At the HSE06 level, cubic Ba2FeH6 in Fm-3m shows a calculated minimum direct energy gap of 3.48 eV.